{"compound": "ZnSnAsP", "space_group": "Cc, no. 9", "method": "HSE06+SOC", "600 K intrinsic carrier concentration [per cm³]": 1.2e+14, "900 K intrinsic carrier concentration [per cm³]": 1.2e+16}
{"compound": "tetragonal trinickel phosphide (100)/cubic titanium carbide (100) stack, fit 2", "method": "r²SCAN+rVV10", "W_sep [J/m^2]": 3.31, "closest atomic contact across the interface [Å]": 1.88, "Φ(Ni3P) − Φ(TiC) [eV]": 0.113}
{"compound": "cubic Ba3SnO (111)/hexagonal nickel nitride (0001) stack", "method": "r²SCAN+rVV10", "W_sep [J/m^2]": 2.50, "closest atomic contact across the interface [Å]": 2.11, "Φ(Ba3SnO) − Φ(Ni3N) [eV]": -3.08}
{"compound": "Hf5ZnSb3", "space_group": "P63/mcm", "method": "r²SCAN", "average on-site force constant of Hf [N/m]": 159, "average on-site force constant of Zn [N/m]": 135, "average on-site force constant of Sb [N/m]": 160}